First-principles data

Task: estimate the r²SCAN+rVV10 result for LiLa2FeO6 (space group R-3).
Answer: volumetric mass density 6.55 g/cc and cohesive energy of the solid 6.06 eV per atom

Q: What does DFT (PBE) give for CoPd2 (space group I4/mcm)?
A: The volumetric mass density is 10.43 g/cc, the decomposition energy ΔE_d (compound minus competing phases) is 93 meV/atom, the cohesive energy of the solid is 4.06 eV per atom and the D(E_F) is 1.29 per eV per atom.

Task: estimate the DFT (PBEsol) result for LaZn intermetallic (space group Pm-3m).
Answer: volumetric mass density 6.765 g/cc, mean NN distance 3.194 Å, a-axis length 3.688 Å and La-site bond length averaged over the 8 nearest neighbours 3.194 Å
Experiment gives it a = 3.76 Å (B2).

Task: estimate the DFT (PBE) result for cadmium telluride (CdTe) (space group P-3m1).
Answer: volumetric mass density 5.32 g/cc, decomposition energy ΔE_d (compound minus competing phases) 87 meV/atom and cohesive energy of the solid 1.96 eV per atom
In the lab, CdTe (F-43m) shows a density of 5.86 g/cm³ (300 K). In the lab, CdTe (ZnS type, F-43m) shows a cohesive energy of 99 kcal/mol (atomization enthalpy at 298 K, thermochemical cycle).

Q: What does DFT (PBE) give for Li₂NiAl₃ intermetallic (space group P4/mmm)?
A: The volumetric mass density is 3.05 g/cc, the decomposition energy ΔE_d (compound minus competing phases) is 95 meV/atom, the cohesive energy of the solid is 3.33 eV per atom and the D(E_F) is 0.30 per eV per atom.

Q: What does r²SCAN+rVV10 give for beta-RuP₄?
A: The volumetric mass density is 4.82 g/cc, the decomposition energy ΔE_d (compound minus competing phases) is -47 meV/atom and the cohesive energy of the solid is 4.71 eV per atom.
As measured, it has a density of 4.84 g/cm³ (h (triclinic), 298 K, X-ray density).

Task: estimate the r²SCAN+U result for potassium lanthanum oxide (KLaO₂) (space group R-3m).
Answer: volumetric mass density 4.69 g/cc
When it is measured, the density is 4.72 g/cm³ (α-NaFeO2 type, X-ray density).

Task: estimate the DFT-LDA result for Ba₃IrSi₃N₃ (space group P6₃/m).
Answer: volumetric mass density 4.75 g/cc and D(E_F) 0.12 per eV per atom

Task: estimate the DFT (r2SCAN) result for neodymium scandium oxide (NdScO₃) (space group Pnma).
Answer: volumetric mass density 6.07 g/cc and decomposition energy ΔE_d (compound minus competing phases) -47 meV/atom
Experimentally, NdScO3 (Pnma) has a density of 6.122 g/cm³ (perovskite, from unit-cell volume).

Task: estimate the r²SCAN+rVV10 result for ZnIBr₂Cl (space group C2/c).
Answer: volumetric mass density 3.92 g/cc, decomposition energy ΔE_d (compound minus competing phases) 33 meV/atom and cohesive energy of the solid 2.18 eV per atom

Q: What does DFT (PBE) give for Lu3Zn2F13 (space group C2/m)?
A: The volumetric mass density is 3.85 g/cc, the decomposition energy ΔE_d (compound minus competing phases) is 33 meV/atom and the cohesive energy of the solid is 5.07 eV per atom.

Q: What does DFT (r2SCAN) give for lithium strontium calcium oxide (Li₂SrCa₂O₄) (space group R3m)?
A: The volumetric mass density is 3.57 g/cc and the cohesive energy of the solid is 4.99 eV per atom.